DFT results

Cu62Y38 metallic glass; DFT-r2SCAN (remark: a learned potential made the glass; not converged); thermoelectric power at room temperature: 3.1 uV/K